| formula | space group | system | functional | remark | result |
|---|---|---|---|---|---|
| Sr3CoInO6 | R-3c | at 300 K | r2SCAN+U | - | κ_lat (a axis) 5.9 W/(m K); lattice thermal conductivity along the b axis 5.9 W/(m K); lattice thermal conductivity along the c axis 9.3 W/(m K) |
| Zn3ScGaO6 | R3m | at 600 K | DFT-r2SCAN | - | κ_lat (a axis) 10 W/(m K); lattice thermal conductivity along the b axis 10 W/(m K); lattice thermal conductivity along the c axis 4.9 W/(m K) |
| Gd3WO6Cl3 | P63/m | at 300 K | DFT-r2SCAN | - | κL 2.1 W/(m K); monoisotopic lattice thermal conductivity 2.1 W/(m K); phonon thermal conductivity for a grain size of 100 nm 1.7 W/(m K); lattice contribution to the thermal diffusivity 0.91 mm²/s; heat capacity at constant volume (Cv) 2.31 MJ/(m³ K); heat-capacity-weighted anharmonic phonon linewidth as a percentage of frequency 2.9 |
| La2CuZnAs2O2 | P-4m2 | at 300 K | DFT-r2SCAN | metallic, and in good metals electrons carry most of the heat; the lattice part leaves out scattering by electrons, so may be too high | κL 4.9 W/(m K); monoisotopic lattice thermal conductivity 4.9 W/(m K); phonon thermal conductivity for a grain size of 100 nm 3.6 W/(m K); lattice contribution to the thermal diffusivity 2.4 mm²/s; heat capacity at constant volume (Cv) 2.03 MJ/(m³ K); heat-capacity-weighted anharmonic phonon linewidth as a percentage of frequency 2.5 |
| Tb3CuSnS7 | P63 | at 300 K | DFT-r2SCAN | - | κ_lat (a axis) 1.0 W/(m K); lattice thermal conductivity along the b axis 1.0 W/(m K); lattice thermal conductivity along the c axis 1.3 W/(m K) |
| KAsO2 | Pbcm | at 300 K | DFT-r2SCAN | - | κL 2.5 W/(m K); monoisotopic lattice thermal conductivity 2.5 W/(m K); phonon thermal conductivity for a grain size of 100 nm 2.1 W/(m K); lattice contribution to the thermal diffusivity 1.3 mm²/s; heat capacity at constant volume (Cv) 1.89 MJ/(m³ K); heat-capacity-weighted anharmonic phonon linewidth as a percentage of frequency 4.7 |
| Cu2FeSnS4 | P-42m | at 300 K | DFT-r2SCAN | - | κ_lat (a axis) 9.4 W/(m K); lattice thermal conductivity along the b axis 9.4 W/(m K); lattice thermal conductivity along the c axis 9.1 W/(m K) |
| Bi2MgTiO6 | R3 | at 300 K | DFT-r2SCAN | - | κL 2.5 W/(m K); monoisotopic lattice thermal conductivity 2.5 W/(m K); phonon thermal conductivity for a grain size of 100 nm 1.9 W/(m K); lattice contribution to the thermal diffusivity 0.96 mm²/s; heat capacity at constant volume (Cv) 2.64 MJ/(m³ K); heat-capacity-weighted anharmonic phonon linewidth as a percentage of frequency 5.5 |
| Ca2Mn(PO4)2·2H2O | P-1 | at 600 K | r2SCAN+U | - | κL 2.1 W/(m K); monoisotopic lattice thermal conductivity 2.1 W/(m K); phonon thermal conductivity for a grain size of 100 nm 2.0 W/(m K); lattice contribution to the thermal diffusivity 0.65 mm²/s; heat capacity at constant volume (Cv) 3.23 MJ/(m³ K); heat-capacity-weighted anharmonic phonon linewidth as a percentage of frequency 7.9 |
| SrCo2V2O8 | I41cd | at 300 K | r2SCAN+U | - | κ_lat (a axis) 1.5 W/(m K); lattice thermal conductivity along the b axis 1.5 W/(m K); lattice thermal conductivity along the c axis 2.0 W/(m K) |
| ZnAl4S7 | Pmn21 | at 300 K | r2SCAN+rVV10 | - | κ_lat (a axis) 2.4 W/(m K); lattice thermal conductivity along the b axis 3.0 W/(m K); lattice thermal conductivity along the c axis 4.4 W/(m K) |
| CaSnO3 | Cmcm | at 600 K | DFT-r2SCAN | - | κL 6.1 W/(m K); monoisotopic lattice thermal conductivity 6.1 W/(m K); phonon thermal conductivity for a grain size of 100 nm 5.0 W/(m K); lattice contribution to the thermal diffusivity 1.9 mm²/s; heat capacity at constant volume (Cv) 3.18 MJ/(m³ K); heat-capacity-weighted anharmonic phonon linewidth as a percentage of frequency 3.3 |
| SrPd3O6 | Cmmm | at 300 K | DFT-r2SCAN | - | κL 35 W/(m K); monoisotopic lattice thermal conductivity 36 W/(m K); phonon thermal conductivity for a grain size of 100 nm 15 W/(m K); lattice contribution to the thermal diffusivity 13 mm²/s; heat capacity at constant volume (Cv) 2.60 MJ/(m³ K); heat-capacity-weighted anharmonic phonon linewidth as a percentage of frequency 0.56 |
| BaO3 | Aea2 | at 300 K | DFT-r2SCAN | - | κL 2.0 W/(m K); monoisotopic lattice thermal conductivity 2.0 W/(m K); phonon thermal conductivity for a grain size of 100 nm 1.6 W/(m K); lattice contribution to the thermal diffusivity 1.0 mm²/s; heat capacity at constant volume (Cv) 2.00 MJ/(m³ K) |
| moganite (SiO2) | - | at 600 K | DFT-r2SCAN | - | κL 3.2 W/(m K); monoisotopic lattice thermal conductivity 3.2 W/(m K); phonon thermal conductivity for a grain size of 100 nm 2.9 W/(m K); lattice contribution to the thermal diffusivity 1.2 mm²/s; heat capacity at constant volume (Cv) 2.72 MJ/(m³ K); heat-capacity-weighted anharmonic phonon linewidth as a percentage of frequency 4.2 |
| CoNb2O6 | Pbcn | at 300 K | r2SCAN+U | - | κ_lat (a axis) 4.8 W/(m K); lattice thermal conductivity along the b axis 4.9 W/(m K); lattice thermal conductivity along the c axis 6.9 W/(m K) |
| Mn3B7O13F boracite | - | at 600 K | r2SCAN+U | - | κ_lat (a axis) 4.6 W/(m K); lattice thermal conductivity along the b axis 4.6 W/(m K); lattice thermal conductivity along the c axis 5.4 W/(m K) |
| Ca3Ta2O8 | C2/c | at 300 K | DFT-r2SCAN | - | κL 1.9 W/(m K); monoisotopic lattice thermal conductivity 1.9 W/(m K); phonon thermal conductivity for a grain size of 100 nm 1.7 W/(m K); lattice contribution to the thermal diffusivity 0.85 mm²/s; heat capacity at constant volume (Cv) 2.28 MJ/(m³ K); heat-capacity-weighted anharmonic phonon linewidth as a percentage of frequency 5.1 |
| BaGa4O7 | Pmn21 | at 300 K | DFT-r2SCAN | - | κ_lat (a axis) 1.2 W/(m K); lattice thermal conductivity along the b axis 1.4 W/(m K); lattice thermal conductivity along the c axis 1.6 W/(m K) |
| CaMn3O(PO4)3 | P21/m | at 600 K | r2SCAN+U | - | κL 1.6 W/(m K); monoisotopic lattice thermal conductivity 1.6 W/(m K); phonon thermal conductivity for a grain size of 100 nm 1.5 W/(m K); lattice contribution to the thermal diffusivity 0.50 mm²/s; heat capacity at constant volume (Cv) 3.11 MJ/(m³ K); heat-capacity-weighted anharmonic phonon linewidth as a percentage of frequency 7.6 |
| Li3RhH4 | Cmcm | at 300 K | DFT-r2SCAN | - | κL 3.4 W/(m K); monoisotopic lattice thermal conductivity 3.5 W/(m K); phonon thermal conductivity for a grain size of 100 nm 2.8 W/(m K); lattice contribution to the thermal diffusivity 1.4 mm²/s; heat capacity at constant volume (Cv) 2.54 MJ/(m³ K) |
| Ba2MgSb2 | Ibam | at 600 K | r2SCAN+rVV10 | - | κL 0.76 W/(m K); monoisotopic lattice thermal conductivity 0.76 W/(m K); phonon thermal conductivity for a grain size of 100 nm 0.64 W/(m K); lattice contribution to the thermal diffusivity 0.69 mm²/s; heat capacity at constant volume (Cv) 1.10 MJ/(m³ K); heat-capacity-weighted anharmonic phonon linewidth as a percentage of frequency 4.2 |
| Ca2(C2O4)Cl2·2H2O | C2/m | at 300 K | DFT-r2SCAN | - | κL 3.4 W/(m K); monoisotopic lattice thermal conductivity 3.4 W/(m K); phonon thermal conductivity for a grain size of 100 nm 2.7 W/(m K); lattice contribution to the thermal diffusivity 1.6 mm²/s; heat capacity at constant volume (Cv) 2.16 MJ/(m³ K) |
| ZnNiGaO4 | C2/c | at 300 K | r2SCAN+U | - | κL 24 W/(m K); monoisotopic lattice thermal conductivity 24 W/(m K); phonon thermal conductivity for a grain size of 100 nm 9.9 W/(m K); lattice contribution to the thermal diffusivity 7.7 mm²/s; heat capacity at constant volume (Cv) 3.08 MJ/(m³ K); heat-capacity-weighted anharmonic phonon linewidth as a percentage of frequency 1.2 |